Q: What does G₀W₀@HSE06 give for BeHg4Se5 [I-4] (start: HSE06)?
A: The least direct gap by G0W0 from HSE06 is 0.81 eV and the excess of the least direct gap over the band gap by G0W0 from HSE06 is 0.00 eV.